orthorhombic Ni5PdZn6 (space group Cmmm, No. 65); r²SCAN; ε1 at 633 nm -7.2; imaginary part of the dielectric function at 633 nm 15
tetragonal Li2RaP2 (space group I4/mmm, No. 139); r²SCAN; energy above hull (E_hull) 0.0 meV/atom; atomisation energy per atom 3.19 eV per atom; density 4.79 g cm⁻³; DFT+SOC formation energy -0.912 eV per atom
triclinic CdAlCl4 (space group P-1, No. 2); r2SCAN+rVV10; electron effective mass m* (in-plane) 0.98 mₑ; electron density-of-states effective mass 0.82 mₑ; effective density of states in the conduction band at 300 K 1.9e+19 per cm³; E_CB2 − E_CB1 1.52 eV; hole effective mass 6.3 mₑ; in-plane hole mass 6.0 mₑ
RbAgBeBr4 (space group P21/m); r2SCAN+rVV10; NN Be–Br separation 2.17 angstrom; NN Ag–Br separation 2.66 angstrom; NN Rb–Br separation 3.38 angstrom
monoclinic BaPd3Zn9 (space group C2/m, No. 12); r²SCAN; ρλ product along the least favorable axis 16.3 ×10⁻¹⁶ Ω m²
orthorhombic HRhS2 (space group Pmn21, No. 31), 2D slab, 2 monolayers; rVV10; cleaving energy 0.4 J/m2
orthorhombic MnCoSi(001) slab (space group Pnma, No. 62), terminated by Mn over Si; r²SCAN; work function φ 4.0 eV
W3TcSi8 (space group Cmcm); r²SCAN; magnetic moment 0.0 μB/atom
tetragonal Ca2Sc2Si2O (space group I4/mmm, No. 139), 300 K; r²SCAN; median heat-carrier speed in the most thermally conductive direction 3.1 km/s; median lifetime of heat-carrying phonons along the direction of highest thermal conductivity 9.1 ps
tetragonal LaRh2Al2 (space group I4/mmm, No. 139); r²SCAN; Fermi-level density of states 0.45 per eV per atom
tetragonal TiIn2(112) slab (space group I41/amd, No. 141); r²SCAN; surface energy σ 1.0 J/m2
monoclinic Cu2CdSnSeS3 (space group Cm, No. 8); r²SCAN; phonon contribution to the Helmholtz free energy (T = 50 K) 31 meV/atom; phonon contribution to the Helmholtz free energy (T = 100 K) 26 meV/atom; phonon contribution to the Helmholtz free energy (T = 200 K) 5 meV/atom; phonon contribution to the Helmholtz free energy (T = 298 K) -27 meV/atom; phonon contribution to the Helmholtz free energy (T = 600 K) -167 meV/atom; phonon contribution to the Helmholtz free energy (T = 1000 K) -412 meV/atom